DFT (PBE) gives Ti4Co7Ge6 (Im-3m) a unit cell volume (34 atoms) of 451.1 Å³.
r2SCAN meta-GGA predicts that ScZr<sub>2</sub>N<sub>2</sub> (R-3m) has a conventional cell volume (hexagonal axes, 15 atoms) of 214.7 Å³ and a volume per atom of 14.31 Å³.
r2SCAN meta-GGA gives GeTa<sub>3</sub>C<sub>3</sub>Sn (Amm2) a conventional cell volume (Z = 2) of 269.5 Å³.
r2SCAN+rVV10 gives Ag2PtMoTe6 (P-6) a cell volume (Z = 4) of 1038 Å³ and a volume per atom of 25.96 Å³.
PBE+D3(BJ) predicts that SbGaP<sub>2</sub> (P3m1) has a volume of the conventional unit cell (4 atoms) of 100.2 Å³.
DFT-LDA gives rock salt lanthanum monoantimonide a cell volume V of 261.6 Å³ and a number of formula units Z of 4.
r2SCAN0 predicts that Nb<sub>5</sub>Ge<sub>3</sub> (I4/mcm) has a cell volume V (Z = 4) of 524.8 Å³.
DFT-LDA predicts that Na (P63/mmc) has a unit cell volume (2 atoms) of 66.71 Å³ and a volume per atom of 33.36 Å³.